Al3Be2As3I4 [P-42_1m, no. 113] | r2SCAN+rVV10 | volume of the conventional unit cell (Z = 4) 1305 Å³ | volume per atom 27.19 Å³